At the DFT-PBEsol level, a (110) slab of B4NiZr [Cmmm] (d_slab = 11.2 Å) shows a surface energy γ of 3.4 J/m2. According to DFT-r2SCAN, Ti5Pt [Cmmm] has a shortest Ti–Pt distance of 2.75 Å and a NN Ti–Ti separation of 2.75 Å. At the r2SCAN+rVV10 level, AgLa3O [Cmcm] shows an enthalpy of formation of -1.3 eV per atom. According to HSE06@PBE, AlGaIn4N6 [P3] (under +1.5% shear between [11-20] and [1-100]) has a calculated Eg^dir of 1.384 eV. According to DFT-r2SCAN, a (111) slab of STe8 [C2] has a surface energy γ of 0.1 J/m2. At the DFT-r2SCAN level, AlRh4Sc3 [R-3m] shows a ρ of 7.60 g/cm^3, an energy above the lowest-energy combination of other phases of 21 meV per atom, a crystal binding energy relative to isolated atoms of 5.78 eV per atom and a total DOS at the Fermi energy of 0.18 per eV per atom. At the DFT-r2SCAN level, CdHg2Se5Zn2 [R3m] (biaxially strained by +3.6% in the (0001) plane) shows a lowest zone-center optical phonon frequency (negative if imaginary) of 18.45 1/cm. According to DFT-r2SCAN, C5H9N2O8Y [C2221] has a NLO coefficient d_powder of 0.25 pm/V, a max. d_SHG (all polarizations parallel) of 0.34 pm/V and a Miller's ratio of 0.076 pm/V.